First-principles data

revPBE run on orthorhombic SnSi₂O₆ (C222) finished: unit cell volume = 299.5 Å³, number of formula units Z = 2
PBEsol run on orthorhombic RuSe₂ (Pnnm) finished: unit cell volume (6 atoms) = 107.6 Å³
r2SCAN+D3(BJ) run on trigonal NbMo₃Se₇Te (P3m1) finished: unit cell volume = 256.7 Å³, number of formula units Z = 1
r2SCAN run on CaNbO2N (P21/c) finished: unit cell volume (Z = 4) = 244.4 Å³
LDA run on tetragonal SnSe₃ (P4/mmm) finished: unit cell volume (4 atoms) = 92.73 Å³
PBEsol run on Mn5Co3 (I4/mmm) finished: unit cell volume = 164.4 Å³, number of atoms in the cell = 16, volume per atom = 10.27 Å³
PBE+D4 run on cubic Sr₂AlSbO₆ (Fm-3m) finished: unit cell volume (40 atoms) = 487.4 Å³
MACE-MPA-0 (machine-learned potential) run on cubic Co₇Sn (Fm-3m) finished: unit cell volume (32 atoms) = 385.2 Å³
HSE06 run on anatase-type SnO₂ finished: unit cell volume (12 atoms) = 162.3 Å³, volume per atom = 13.53 Å³
LDA run on AgIn2 (Fm-3m) finished: unit cell volume = 270.0 Å³, number of atoms in the cell = 12
PBEsol run on cubic Sn₃N₄ (I-43d) finished: unit cell volume (Z = 4) = 410.1 Å³
PBEsol run on monoclinic In₃Ga₃As₄Sb₂ (Cm) finished: unit cell volume (Z = 2) = 656.1 Å³
rev-vdW-DF2 run on monoclinic MoWTi₂Si₂Ge₆ (C2) finished: unit cell volume (24 atoms) = 366.7 Å³
r2SCAN run on cubic WNbMo₂ (Fm-3m) finished: unit cell volume (16 atoms) = 258.9 Å³
AM05 run on rhombohedral CaIn₂BaCl₆ (R3) finished: unit cell volume (hexagonal axes) = 1014 Å³, number of formula units Z = 3
SevenNet-0 (machine-learned potential) run on rhombohedral Ba₂BiSbO₆ finished: unit cell volume (hexagonal axes, Z = 3) = 487.6 Å³